Simulation summary

Crystal; Space group; Method; Total magnetic moment [μB per formula unit]
Pd3Pb; Pm-3m; r2SCAN; 0.00
CaCd7O8; P-6m2, hexagonal; r2SCAN; 0.00